Task: estimate the PBEsol, with HSE06's band energies result for zinc-blende GaN.
Answer: ambipolar charge-carrier mobility (μ_amb) 187 cm²/Vs

Task: estimate the r2SCAN result for Sc2Rh5Ir (space group Pbam).
Answer: unscreened plasma frequency 4.75 eV, rms electron group velocity at EF 3.78 ×10⁵ m/s, ρ0 × λ 9.20 ×10⁻¹⁶ Ω m², minimum unscreened plasma frequency 4.66 eV, largest principal plasma frequency 4.88 eV and best-axis ρλ 8.68 ×10⁻¹⁶ Ω m²